| formula | space group | theory | result |
|---|---|---|---|
| tetragonal arsenic dioxide | #141 | LDA | unit cell volume (12 atoms) 144.8 Å³ |
| Co | Fm-3m | GGA-PBEsol | unit cell volume 42.12 Å³; number of atoms in the cell 4 |
| tetragonal ordered MgIn0.2Al1.8Te4 | #82 | r²SCAN+rVV10 | unit cell volume 2280 Å³; number of atoms in the cell 70 |
| HfZrN2 | P4/mmm | r²SCAN | unit cell volume 47.28 Å³; number of formula units Z 1 |